Calculated properties

DFT-r2SCAN predicts that Ba1 Cu2 F7 (C2/c) has a r.m.s. amplitude of vibration of barium parallel to the a axis at 298 K of 0.095 Å, an rms displacement u<sub>rms</sub> of Ba along [010] at T = 298 K of 0.097 Å, a 298 K rms displacement ⟨u_c²⟩^(1/2) of barium atoms of 0.102 Å, a r.m.s. amplitude of vibration of copper parallel to the a axis at 298 K of 0.078 Å, an rms displacement u<sub>rms</sub> of Cu along [010] at T = 298 K of 0.084 Å and a 298 K rms displacement ⟨u_c²⟩^(1/2) of copper atoms of 0.088 Å. DFT-r2SCAN gives In1 Mg1 O4 Rh1 (P4<sub>1</sub>22) a 298 K rms displacement ⟨u_c²⟩^(1/2) of oxygen atoms of 0.074 Å and a u<sub>rms</sub> of O perpendicular to c at 298 K of 0.074 Å. r2SCAN+rVV10 predicts that BaSrMnS3 (Pnma) has a r.m.s. amplitude of vibration of barium parallel to the a axis at 298 K of 0.096 Å, an rms displacement u<sub>rms</sub> of Ba along [010] at T = 298 K of 0.097 Å, a 298 K rms displacement ⟨u_c²⟩^(1/2) of barium atoms of 0.096 Å, a r.m.s. amplitude of vibration of strontium parallel to the a axis at 298 K of 0.098 Å, an rms displacement u<sub>rms</sub> of Sr along [010] at T = 298 K of 0.091 Å and a 298 K rms displacement ⟨u_c²⟩^(1/2) of strontium atoms of 0.103 Å. r2SCAN+rVV10 gives Ba2 Cd2 Sb3 (C2/m) a r.m.s. amplitude of vibration of barium parallel to the a axis at 298 K of 0.113 Å, an rms displacement u<sub>rms</sub> of Ba along [010] at T = 298 K of 0.108 Å, a 298 K rms displacement ⟨u_c²⟩^(1/2) of barium atoms of 0.105 Å, a r.m.s. amplitude of vibration of cadmium parallel to the a axis at 298 K of 0.128 Å, an rms displacement u<sub>rms</sub> of Cd along [010] at T = 298 K of 0.120 Å and a 298 K rms displacement ⟨u_c²⟩^(1/2) of cadmium atoms of 0.122 Å. r2SCAN+rVV10 predicts that CaSnSe3 (R-3) has a 298 K rms displacement ⟨u_c²⟩^(1/2) of calcium atoms of 0.126 Å, a u<sub>rms</sub> of Ca perpendicular to c at 298 K of 0.117 Å, a 298 K rms displacement ⟨u_c²⟩^(1/2) of tin atoms of 0.117 Å, a u<sub>rms</sub> of Sn perpendicular to c at 298 K of 0.102 Å, a 298 K rms displacement ⟨u_c²⟩^(1/2) of selenium atoms of 0.117 Å and a u<sub>rms</sub> of Se perpendicular to c at 298 K of 0.114 Å. DFT-r2SCAN predicts that Ca3WO6 (P21/c) has a r.m.s. amplitude of vibration of oxygen parallel to the a axis at 298 K of 0.091 Å, an rms displacement u<sub>rms</sub> of O along [010] at T = 298 K of 0.088 Å and a 298 K rms displacement ⟨u_c²⟩^(1/2) of oxygen atoms of 0.097 Å. DFT-r2SCAN gives ZrCuSiAs-type LaMnAsO a 298 K rms displacement ⟨u_c²⟩^(1/2) of lanthanum atoms of 0.080 Å, a u<sub>rms</sub> of La perpendicular to c at 298 K of 0.073 Å, a 298 K rms displacement ⟨u_c²⟩^(1/2) of manganese atoms of 0.098 Å, a u<sub>rms</sub> of Mn perpendicular to c at 298 K of 0.086 Å, a 298 K rms displacement ⟨u_c²⟩^(1/2) of arsenic atoms of 0.087 Å and a u<sub>rms</sub> of As perpendicular to c at 298 K of 0.088 Å. r2SCAN+rVV10 gives Cl8 Nb3 (P-3m1) a 298 K rms displacement ⟨u_c²⟩^(1/2) of niobium atoms of 0.097 Å, a u<sub>rms</sub> of Nb perpendicular to c at 298 K of 0.077 Å, a 298 K rms displacement ⟨u_c²⟩^(1/2) of chlorine atoms of 0.114 Å and a u<sub>rms</sub> of Cl perpendicular to c at 298 K of 0.099 Å. r2SCAN+rVV10 gives Ba2 S3 Zn1 (Pnma) a r.m.s. amplitude of vibration of barium parallel to the a axis at 298 K of 0.097 Å, an rms displacement u<sub>rms</sub> of Ba along [010] at T = 298 K of 0.096 Å, a 298 K rms displacement ⟨u_c²⟩^(1/2) of barium atoms of 0.101 Å, a r.m.s. amplitude of vibration of zinc parallel to the a axis at 298 K of 0.097 Å, an rms displacement u<sub>rms</sub> of Zn along [010] at T = 298 K of 0.113 Å and a 298 K rms displacement ⟨u_c²⟩^(1/2) of zinc atoms of 0.096 Å. r2SCAN+rVV10 predicts that AlC<sub>4</sub>N<sub>2</sub>H<sub>4</sub>Br<sub>3</sub> (C2/c) has a r.m.s. amplitude of vibration of aluminum parallel to the a axis at 298 K of 0.131 Å, an rms displacement u<sub>rms</sub> of Al along [010] at T = 298 K of 0.143 Å, a 298 K rms displacement ⟨u_c²⟩^(1/2) of aluminum atoms of 0.136 Å, a r.m.s. amplitude of vibration of carbon parallel to the a axis at 298 K of 0.176 Å, an rms displacement u<sub>rms</sub> of C along [010] at T = 298 K of 0.174 Å and a 298 K rms displacement ⟨u_c²⟩^(1/2) of carbon atoms of 0.158 Å. DFT-r2SCAN predicts that Cr1 Ga1 S3 (Pnma) has a r.m.s. amplitude of vibration of sulfur parallel to the a axis at 298 K of 0.098 Å, an rms displacement u<sub>rms</sub> of S along [010] at T = 298 K of 0.087 Å and a 298 K rms displacement ⟨u_c²⟩^(1/2) of sulfur atoms of 0.095 Å. DFT-r2SCAN predicts that F1 Na3 O4 W1 (Pnma) has a r.m.s. amplitude of vibration of sodium parallel to the a axis at 298 K of 0.130 Å, an rms displacement u<sub>rms</sub> of Na along [010] at T = 298 K of 0.125 Å, a 298 K rms displacement ⟨u_c²⟩^(1/2) of sodium atoms of 0.121 Å, a r.m.s. amplitude of vibration of tungsten parallel to the a axis at 298 K of 0.107 Å, an rms displacement u<sub>rms</sub> of W along [010] at T = 298 K of 0.096 Å and a 298 K rms displacement ⟨u_c²⟩^(1/2) of tungsten atoms of 0.089 Å. DFT-r2SCAN gives TlZn(SO4)Cl (P21/c) a r.m.s. amplitude of vibration of sulfur parallel to the a axis at 298 K of 0.134 Å, an rms displacement u<sub>rms</sub> of S along [010] at T = 298 K of 0.117 Å, a 298 K rms displacement ⟨u_c²⟩^(1/2) of sulfur atoms of 0.124 Å, a r.m.s. amplitude of vibration of chlorine parallel to the a axis at 298 K of 0.144 Å, an rms displacement u<sub>rms</sub> of Cl along [010] at T = 298 K of 0.180 Å and a 298 K rms displacement ⟨u_c²⟩^(1/2) of chlorine atoms of 0.180 Å. DFT-r2SCAN predicts that Al5 Ba4 (P6<sub>3</sub>/mmc) has a 298 K rms displacement ⟨u_c²⟩^(1/2) of barium atoms of 0.123 Å, a u<sub>rms</sub> of Ba perpendicular to c at 298 K of 0.116 Å, a 298 K rms displacement ⟨u_c²⟩^(1/2) of aluminum atoms of 0.106 Å and a u<sub>rms</sub> of Al perpendicular to c at 298 K of 0.111 Å. DFT-r2SCAN predicts that K2 O4 Sr1 Zn2 (C2/m) has a r.m.s. amplitude of vibration of potassium parallel to the a axis at 298 K of 0.110 Å, an rms displacement u<sub>rms</sub> of K along [010] at T = 298 K of 0.118 Å, a 298 K rms displacement ⟨u_c²⟩^(1/2) of potassium atoms of 0.126 Å, a r.m.s. amplitude of vibration of strontium parallel to the a axis at 298 K of 0.100 Å, an rms displacement u<sub>rms</sub> of Sr along [010] at T = 298 K of 0.075 Å and a 298 K rms displacement ⟨u_c²⟩^(1/2) of strontium atoms of 0.088 Å. r2SCAN+rVV10 gives defect chalcopyrite CdGa2Te4 (I-4) a 298 K rms displacement ⟨u_c²⟩^(1/2) of cadmium atoms of 0.140 Å, a u<sub>rms</sub> of Cd perpendicular to c at 298 K of 0.131 Å, a 298 K rms displacement ⟨u_c²⟩^(1/2) of gallium atoms of 0.113 Å, a u<sub>rms</sub> of Ga perpendicular to c at 298 K of 0.122 Å, a 298 K rms displacement ⟨u_c²⟩^(1/2) of tellurium atoms of 0.115 Å and a u<sub>rms</sub> of Te perpendicular to c at 298 K of 0.117 Å.